| Compound | Symmetry | Case | lab value | Theory | Remark | Result |
|---|---|---|---|---|---|---|
| tetragonal Mg4GeSi | P4/mmm, no. 123 | temp. 300 K | - | r²SCAN | - | frequency below which heat is carried in 100 nm grains (50%) 119 cm-1; frequency below which heat is carried in 100 nm grains (90%) 228 cm-1 |
| monoclinic Sr5Si2N6 | C2/c, no. 15 | - | - | r2SCAN shifted to the HSE06 gap | - | refractive index at long wavelengths 2.18; electronic permittivity 4.73; refractive index at 589 nm 2.28; birefringence at long wavelengths 0.049; birefringence at 589 nm 0.067; onset of direct absorption at 1 per μm 3.30 eV |
| orthorhombic Sc5Bi | Cmmm, no. 65 | (0 1 0) surface plane, d_slab = 7.0 Å | - | r²SCAN | - | mean distance to the nearest neighbour 3.179 Å; distance between the film's outermost nuclei 4.718 Å; shortest distance between two atoms 3.179 Å |
| rhombohedral TlInO2 | R-3m, no. 166 | - | - | r²SCAN | - | electron density of states mass 0.60 m_e; effective density of conduction states at 300 K 1.2e+19 per cm³; distance to the next conduction band 4.91 eV; hole mass 0.69 m_e; hole density of states mass 3.0 m_e; effective density of valence states at 300 K 1.3e+20 per cm³ |
| tetragonal Ba2CuWO6 | I4/mmm, no. 139 | temp. 600 K | - | r²SCAN | - | lattice thermal conductivity within one 100 nm grain (a) 2.6 W/(m K); lattice thermal conductivity within one 100 nm grain (b) 2.6 W/(m K); lattice thermal conductivity within one 100 nm grain (c) 1.6 W/(m K) |
| tetragonal Zr4MoN4 | I4/m, no. 87 | - | - | r²SCAN | - | volume 12.8 Å³/atom |
| Pd16S7(110) on top of cubic C(110) | - | - | - | r2SCAN+rVV10 with HSE06 band edges | this method failed a lab check: a barrier's change between two metals on one substrate | electron barrier 3.97 eV; hole barrier 1.34 eV |
| trigonal KInBr3 | P-3, no. 147 | electrons in the conduction band | - | HSE06 + SOC | - | Seebeck coefficient at 900 K (doping 1e+18 per cm³) -612 μV/K; Seebeck coefficient at 900 K (doping 1e+19 per cm³) -414 μV/K; Seebeck coefficient at 900 K (doping 1e+20 per cm³) -220 μV/K; Seebeck coefficient at 900 K (doping 1e+21 per cm³) -38 μV/K |
| BaAl2O4 | Pnma | - | BaAl2O4 (P63): refractive index = 1.683 (at 589 nm) | r2SCAN shifted to the HSE06 gap | - | refractive index at long wavelengths 1.85; electronic permittivity 3.44; refractive index at 589 nm 1.88; birefringence at long wavelengths 0.004; birefringence at 589 nm 0.009; Abbe number 49 |
| triclinic LiGdP2S6 | P-1, no. 2 | - | - | r²SCAN | - | other spins edge below the valence band top 0.04 eV; other spins edge above the conduction band bottom 0.17 eV |
| rhombohedral Ti2VMoC4 | R3m, no. 160 | - | - | r2SCAN+SOC | - | density of states within about 0.2 eV of the Fermi level 0.444 states/eV per atom |
| monoclinic Ag2Ga5Al5 | C2/m, no. 12 | - | - | r²SCAN | - | reflectance (450 nm) 87 %; reflectance (550 nm) 88 %; reflectance (633 nm) 87 %; reflectance (650 nm) 87 % |
| orthorhombic PbLa3VO8 | Cmcm, no. 63 | - | - | r²SCAN | - | bulk over shear modulus 2.69; longitudinal sound speed 4.77 km/s; transverse sound speed 2.38 km/s; mean sound speed 2.67 km/s; Debye temperature 315 K; minimum lattice thermal conductivity 0.83 W/(m K) |
| Na3Au3Bi2 | R-3m | - | - | r2SCAN+rVV10 | - | density 8.92 g/cm³; cohesive energy 2.80 eV/atom; states at Fermi level 0.04 per eV per atom |
| rhombohedral CePuO4 | R-3m, no. 166 | - | - | r²SCAN | - | theoretical least direct gap 1.04 eV |
| Si0.86Mg0.14OxNy glass (N/(N+O) = 0.06) | - | - | - | a learned potential | - | density 2.345 g/cm³; number density 70.476 atoms/nm³; mean coordination of the cations 4.075 |